When the lead titanate (100) (P4mm)/AlGaAs$_{2}$(001) (P-4m2) [zincblende (100)] interface is calculated with r²SCAN+rVV10, the interfacial work of separation is 1.26 J m-2, the shortest interfacial contact distance is 1.87 angstrom and the interface dipole potential is -0.628 eV.